| Compound | Space group | Case | Theory | Result |
|---|---|---|---|---|
| Al4PdIr3La2 | No. 115 | substitutional platinum impurity at the palladium site (Pt_Pd), 1 in every 4 substituted | HSE06 | substitutional energy -0.60 eV |
| BN(110) (F-43m)/Sc2O3(110) (Ia-3) interface | - | - | r²SCAN+rVV10 with HSE06 band edges | valence band lineup (BN measured from Sc2O3) 1.47 eV; conduction band lineup (BN measured from Sc2O3) 1.57 eV |